Calculated properties

r2SCAN meta-GGA run on RhIr2Pt6 (space group Fmmm) finished: net magnetic moment = 0.41 μB per atom